Simulation summary

| crystal | space group | system | theory | remark | unpaired electrons (charge 0) | unpaired electrons (charge -1) |
|---|---|---|---|---|---|---|
| B6O | R-3m | C incorporated on the O sublattice (CO) | r2SCAN with HSE06 band edges | further charges may be stable | 0.00 | 1 |